Q: What does r²SCAN give for HfAu3 in Pmmn, #59?
A: The enthalpy of formation is -0.51 eV atom⁻¹.

Task: estimate the r²SCAN result for LiSbS in C2/m, #12 (at 3 GPa).
Answer: lowest zone-centre optic mode frequency (negative when imaginary) 66.79 cm⁻¹

Task: estimate the r2SCAN+rVV10 result for amorphous Se0.7Sb0.24Ge0.06 (remark: a learned potential made the glass; this method failed its lab check; its conductivities tend to be low).
Answer: vibrational thermal conductivity at 100 K in the Allen–Feldman model 0.135 W/(m·K), vibrational thermal conductivity at 150 K in the Allen–Feldman model 0.142 W/(m·K), vibrational thermal conductivity at 200 K in the Allen–Feldman model 0.145 W/(m·K), vibrational thermal conductivity at 250 K in the Allen–Feldman model 0.146 W/(m·K), vibrational thermal conductivity at 400 K in the Allen–Feldman model 0.148 W/(m·K) and vibrational thermal conductivity at 500 K in the Allen–Feldman model 0.148 W/(m·K)

Task: estimate the r2SCAN+U result for SrMg30TiO32 in P4/mmm, #123.
Answer: magnetization 0.038 T

Q: What does r²SCAN give for CaIrSn3 in I4mm, #107?
A: The width of the hyperbolic frequency range is 0.00 eV and the average interband contribution to Im(ε) in the 800–2500 nm range is 36.

Task: estimate the r²SCAN result for Zr2CrFe3 in P63/mmc, #194.
Answer: small-sphere absorption in water over the 400–700 nm range 12 μm²/μm³ and small-sphere absorption in water over the 700–1350 nm range 3.5 μm²/μm³

Task: estimate the SevenNet-l3i5 (machine-learned potential) result for NbRh2 in P63/mmc.
Answer: volume per atom 15.8 A^3/atom

Q: What does an optimally tuned hybrid (PBE-based) give for AgIn5S8 in F-43m, #216?
A: The SR exact-exchange weight from optimal tuning is 24.5 % and the second central moment of the Wannier function used in the tuning procedure is 2.52 Å².